Pt2MnAl intermetallic (P4/mmm, #123) / DFT-r2SCAN / wavelength of the dip in reflectivity: 420 nm / reflectivity at the bottom of the spectral dip: 53 %
Ba2AuIn (P21/m) / DFT-r2SCAN / wavelength of the dip in reflectivity: 420 nm / reflectivity at the bottom of the spectral dip: 31 %
YRh3Sn2 intermetallic (P6/mmm, #191) / DFT-r2SCAN / wavelength of the dip in reflectivity: 520 nm / reflectivity at the bottom of the spectral dip: 43 %
CaLaRh4 intermetallic (F-43m, #216) / DFT-r2SCAN / wavelength of the dip in reflectivity: 500 nm / reflectivity at the bottom of the spectral dip: 47 %
Cu3Ga7 intermetallic (Im-3m, #229) / DFT-r2SCAN / wavelength of the dip in reflectivity: 510 nm / reflectivity at the bottom of the spectral dip: 75 %
HfGe2 (P6222) / DFT-r2SCAN / wavelength of the dip in reflectivity: 720 nm / reflectivity at the bottom of the spectral dip: 58 %
Ba2Mg6AgAl intermetallic (R-3m, #166) / DFT-r2SCAN / wavelength of the dip in reflectivity: 720 nm / reflectivity at the bottom of the spectral dip: 61 %
Sc2RhPd5 intermetallic (Pbam, #55) / DFT-r2SCAN / wavelength of the dip in reflectivity: 680 nm / reflectivity at the bottom of the spectral dip: 45 %
Ca2Os2I (P63/mmc) / r2SCAN+rVV10 / wavelength of the dip in reflectivity: 460 nm / reflectivity at the bottom of the spectral dip: 25 %
Ti3Rh4Au intermetallic (P4/mmm, #123) / DFT-r2SCAN / wavelength of the dip in reflectivity: 530 nm / reflectivity at the bottom of the spectral dip: 56 %
CaLa2Pt2 intermetallic (P4/mbm, #127) / DFT-r2SCAN / wavelength of the dip in reflectivity: 440 nm / reflectivity at the bottom of the spectral dip: 38 %
Sc2NiZn intermetallic (P4/mmm, #123) / DFT-r2SCAN / wavelength of the dip in reflectivity: 600 nm / reflectivity at the bottom of the spectral dip: 34 %
strontium nickel iridium arsenide SrNiIrAs2 (I-4m2, #119) / DFT-r2SCAN / wavelength of the dip in reflectivity: 400 nm / reflectivity at the bottom of the spectral dip: 33 %
Sc3NiIr2 intermetallic (Cmmm, #65) / DFT-r2SCAN / wavelength of the dip in reflectivity: 420 nm / reflectivity at the bottom of the spectral dip: 31 %
manganese gold nitride Mn7AuN2 (P4/mmm, #123) / DFT-r2SCAN / wavelength of the dip in reflectivity: 480 nm / reflectivity at the bottom of the spectral dip: 42 %
SrZnIn3 (Cmcm) / DFT-r2SCAN / wavelength of the dip in reflectivity: 540 nm / reflectivity at the bottom of the spectral dip: 57 %
Ba2ZrO3 (Immm) / DFT-r2SCAN / wavelength of the dip in reflectivity: 650 nm / reflectivity at the bottom of the spectral dip: 22 %
LuRhIn intermetallic (Pnma, #62) / DFT-r2SCAN / wavelength of the dip in reflectivity: 560 nm / reflectivity at the bottom of the spectral dip: 50 %
NiAl8 intermetallic (I4/mmm, #139) / DFT-r2SCAN / wavelength of the dip in reflectivity: 450 nm / reflectivity at the bottom of the spectral dip: 75 %
InNb3S6 (P63/mcm) / DFT-r2SCAN / wavelength of the dip in reflectivity: 720 nm / reflectivity at the bottom of the spectral dip: 27 %
Ca2PtCuAl4 intermetallic (Amm2, #38) / DFT-r2SCAN / wavelength of the dip in reflectivity: 580 nm / reflectivity at the bottom of the spectral dip: 49 %
Ti8C5O3 (R-3m) / DFT-r2SCAN / wavelength of the dip in reflectivity: 470 nm / reflectivity at the bottom of the spectral dip: 30 %
gold scandium nitride AuSc3N2 (P6_3/mmc, #194) / DFT-r2SCAN / wavelength of the dip in reflectivity: 440 nm / reflectivity at the bottom of the spectral dip: 19 %
SrLaAu4 intermetallic (Immm, #71) / DFT-r2SCAN / wavelength of the dip in reflectivity: 400 nm / reflectivity at the bottom of the spectral dip: 27 %
MgNbNi2 intermetallic (P4/mmm, #123) / DFT-r2SCAN / wavelength of the dip in reflectivity: 480 nm / reflectivity at the bottom of the spectral dip: 46 %
Zr6In2ON (I4/mmm, #139) / DFT-r2SCAN / wavelength of the dip in reflectivity: 690 nm / reflectivity at the bottom of the spectral dip: 43 %
MgCu2Al (Fm-3m) / DFT-r2SCAN / wavelength of the dip in reflectivity: 740 nm / reflectivity at the bottom of the spectral dip: 38 %
Zr3Ru4In intermetallic (R-3m, #166) / DFT-r2SCAN / wavelength of the dip in reflectivity: 690 nm / reflectivity at the bottom of the spectral dip: 46 %
La3PtIn11 intermetallic (P4/mmm, #123) / DFT-r2SCAN / wavelength of the dip in reflectivity: 740 nm / reflectivity at the bottom of the spectral dip: 67 %
ScHfRhCu intermetallic (F-43m, #216) / DFT-r2SCAN / wavelength of the dip in reflectivity: 460 nm / reflectivity at the bottom of the spectral dip: 28 %
HfPd8Al2 intermetallic (Immm, #71) / DFT-r2SCAN / wavelength of the dip in reflectivity: 530 nm / reflectivity at the bottom of the spectral dip: 51 %
ordered Ba0.5Ca0.5LaSe2 (P2/m, #10) / r2SCAN+rVV10 / wavelength of the dip in reflectivity: 500 nm / reflectivity at the bottom of the spectral dip: 9 %